Calculations on Cu2CdSiSe2Te2 in Fmm2 (-1.5% biaxial strain in the (100) plane) with TM yield a calculated energy gap of 0.44 eV.
Calculations on MgHfPt2Sb2 in I-42d with HSE06 hybrid DFT yield a calculated energy gap of 0.17 eV.